Simulation summary

CaIrAuGa$_2$ (P4/nmm) was studied in r2SCAN meta-GGA, where its mean Bader basin volume (Ca) equals 13.9 Å³, its mean Bader basin volume (Ir) equals 27.5 Å³, its mean Bader basin volume (Au) equals 24.7 Å³ and its mean Bader basin volume (Ga) equals 15.2 Å³.
C-type Pm$_2$O$_3$ was studied in r2SCAN meta-GGA, where its mean Bader basin volume (Pm) equals 17.0 Å³ and its mean Bader basin volume (O) equals 16.6 Å³.
RbLiBaCl$_4$ (P2$_1$/m) was studied in r2SCAN+rVV10, where its mean Bader basin volume (Rb) equals 26.4 Å³, its mean Bader basin volume (Li) equals 3.4 Å³, its mean Bader basin volume (Ba) equals 27.2 Å³ and its mean Bader basin volume (Cl) equals 33.6 Å³.
Within r2SCAN meta-GGA, ScMgZnAl (F-43m) is found to have a mean Bader basin volume (Sc) of 12.7 Å³, a mean Bader basin volume (Mg) of 6.1 Å³, a mean Bader basin volume (Zn) of 24.9 Å³ and a mean Bader basin volume (Al) of 29.3 Å³.
BaCrO$_4$ (P2$_1$/c) was studied in r2SCAN meta-GGA, where its mean Bader basin volume (Ba) equals 23.5 Å³, its mean Bader basin volume (Cr) equals 7.2 Å³ and its mean Bader basin volume (O) equals 16.6 Å³.
Within r2SCAN meta-GGA, Ca$_2$Fe$_3$Al$_9$ (C2/c) is found to have a mean Bader basin volume (Ca) of 13.2 Å³, a mean Bader basin volume (Fe) of 25.2 Å³ and a mean Bader basin volume (Al) of 14.8 Å³.
Within r2SCAN meta-GGA, CsHgZnF6 (Imma) is found to have a mean Bader basin volume (Cs) of 39.1 Å³, a mean Bader basin volume (Hg) of 16.6 Å³, a mean Bader basin volume (Zn) of 7.8 Å³ and a mean Bader basin volume (F) of 15.4 Å³.
YRuSb$_2$ (P4/nmm) was studied in r2SCAN meta-GGA, where its mean Bader basin volume (Y) equals 15.9 Å³, its mean Bader basin volume (Ru) equals 19.6 Å³ and its mean Bader basin volume (Sb) equals 28.3 Å³.
BaYFe2O5 (Pmma) was studied in r2SCAN+U, where its mean Bader basin volume (Ba) equals 22.1 Å³, its mean Bader basin volume (Y) equals 12.1 Å³, its mean Bader basin volume (Fe) equals 9.2 Å³ and its mean Bader basin volume (O) equals 12.9 Å³.
Within r2SCAN+rVV10, C$_2$H$_6$NI$_2$ (P-1) is found to have a mean Bader basin volume (C) of 8.0 Å³, a mean Bader basin volume (H) of 5.1 Å³, a mean Bader basin volume (N) of 10.1 Å³ and a mean Bader basin volume (I) of 49.2 Å³.
SrMg$_{14}$FeO$_{16}$ (Pmmm) was studied in r2SCAN+U, where its mean Bader basin volume (Sr) equals 12.9 Å³, its mean Bader basin volume (Mg) equals 4.7 Å³, its mean Bader basin volume (Fe) equals 9.0 Å³ and its mean Bader basin volume (O) equals 14.5 Å³.
Ca$_{12}$PdZn$_6$ (Im-3) was studied in r2SCAN meta-GGA, where its mean Bader basin volume (Ca) equals 19.2 Å³, its mean Bader basin volume (Pd) equals 79.0 Å³ and its mean Bader basin volume (Zn) equals 42.0 Å³.
Within r2SCAN+rVV10, KAgHfCl6 (P-31c) is found to have a mean Bader basin volume (K) of 21.5 Å³, a mean Bader basin volume (Ag) of 19.9 Å³, a mean Bader basin volume (Hf) of 11.5 Å³ and a mean Bader basin volume (Cl) of 33.1 Å³.
Within r2SCAN+rVV10, LiTl2SnI5 (Cmc21) is found to have a mean Bader basin volume (Li) of 4.0 Å³, a mean Bader basin volume (Tl) of 32.5 Å³, a mean Bader basin volume (Sn) of 25.2 Å³ and a mean Bader basin volume (I) of 47.9 Å³.
Within r2SCAN meta-GGA, Sc$_4$NiGa (C2/c) is found to have a mean Bader basin volume (Sc) of 15.2 Å³, a mean Bader basin volume (Ni) of 25.9 Å³ and a mean Bader basin volume (Ga) of 36.7 Å³.
YRh$_2$Ga (R-3m) was studied in r2SCAN meta-GGA, where its mean Bader basin volume (Y) equals 15.2 Å³, its mean Bader basin volume (Rh) equals 20.1 Å³ and its mean Bader basin volume (Ga) equals 13.5 Å³.